Computed values

Compound & Symmetry & Case & Method & Work function [eV] \\
\hline
BiSc$_{2}$Te(230) & Pbcm & - & r²SCAN+rVV10 & 3.82 \\
Ti$_{2}$Si(101) & I4/mcm & outermost layer Ti, subsurface Si & DFT-r2SCAN & 3.57 \\